Calculated properties

When ReCu$_{2}$Cl$_{6}$ [R-3] is calculated with PBEsol (remark: not the ground state), the magnetic moment is 3.00 μB per formula unit. When alpha-FeSO$_{4}$ is calculated with r2SCAN+U, the magnetic moment is 0.00 μB per formula unit. When Hg$_{5}$TeSe$_{4}$ [I-4] is calculated with r2SCAN, the magnetic moment is 0.00 μB per formula unit. When Zn2Ta2O7 [Fd-3m] is calculated with r2SCAN, the magnetic moment is 0.00 μB per formula unit. When Tl3AsO4 [Pmn21] is calculated with HSE06, the magnetic moment is 0.00 μB per formula unit. We ran LDA on CuPbF6 [R-3] (remark: another spin order may be lower) and found that its magnetic moment is 1.00 μB per formula unit. When Heusler FeCo$_{2}$Ge is calculated with revPBE, the magnetic moment is 5.76 μB per formula unit. When CuAl$_{35}$As$_{36}$ [P-3m1] is calculated with PBEsol, the magnetic moment is 0.00 μB per formula unit. When TlCoF$_{3}$ [P4/mmm] is calculated with HSE06, the magnetic moment is 0.00 μB per formula unit. We ran MS-B86bl on VSSe [P3m1] and found that its magnetic moment is 0.96 μB per formula unit. We ran r2SCAN on ScNiC$_{2}$ [P4/nmm] and found that its magnetic moment is 0.00 μB per formula unit. We ran HSE06 on BiV$_{2}$F$_{9}$ [P321] (remark: another spin order may be lower) and found that its magnetic moment is 4.00 μB per formula unit. We ran r2SCAN on NaRuO2 [C2/m] (remark: the magnetic order is undecided) and found that its magnetic moment is 1.0 μB per formula unit. We ran WC on MnIrCoSn [F-43m] and found that its magnetic moment is 5.01 μB per formula unit. When HfRh$_{3}$Ge$_{2}$ [P6$_{3}$/mmc] is calculated with r2SCAN, the magnetic moment is 0.00 μB per formula unit. When La2Si [Pnma] is calculated with r2SCAN, the magnetic moment is 1.79 μB per formula unit. When MgLa$_{3}$Ce$_{3}$Sn [P-4m2] is calculated with LDA (remark: another spin order may be lower), the magnetic moment is 1.86 μB per formula unit. When AcO(N$_{3}$) [I4/mmm] is calculated with r2SCANh, the magnetic moment is 0.00 μB per formula unit. We ran r2SCAN+U on Cu$_{2}$PdO$_{3}$ [Cccm] and found that its magnetic moment is 0.00 μB per formula unit. When fergusonite YNbO$_{4}$ is calculated with PBEsol, the magnetic moment is 0.00 μB per formula unit. When EuHBr [P4/nmm] is calculated with r2SCAN, the magnetic moment is 7.00 μB per formula unit. We ran r2SCAN on AcZrO2N [Pc] and found that its magnetic moment is 0.00 μB per formula unit. When Y2FeAg [P4/mmm] is calculated with r2SCAN (remark: another spin order may be lower), the magnetic moment is 1.39 μB per formula unit. When EuO8Sb3 [C2] is calculated with r2SCAN, the magnetic moment is 6.0 μB per formula unit. We ran r2SCAN+U on NiCoIr$_{2}$O$_{6}$ [P2/m] and found that its magnetic moment is 0.03 μB per formula unit. When Fe$_{2}$Co$_{2}$BC [Pm] is calculated with PBEsol (remark: another spin order may be lower), the magnetic moment is 4.29 μB per formula unit. We ran HSE06 on TlLaSe2 [P-3m1] and found that its magnetic moment is 0.00 μB per formula unit. When KNaV2O6 [C2/c] is calculated with r2SCAN+U, the magnetic moment is 0.00 μB per formula unit. We ran r2SCAN on PdPu2N2 [I4/mmm] and found that its magnetic moment is 0.00 μB per formula unit. We ran r2SCAN on Mg$_{2}$FeIr$_{4}$Ge$_{3}$ [P-4m2] (remark: another spin order may be lower) and found that its magnetic moment is 3.49 μB per formula unit. We ran r2SCAN+U+rVV10 on K$_{3}$AgMn$_{2}$Cl$_{8}$ [P-3m1] and found that its magnetic moment is 0.00 μB per formula unit. When MnVAsP [P3m1] is calculated with WC (remark: another spin order may be lower), the magnetic moment is 1.61 μB per formula unit.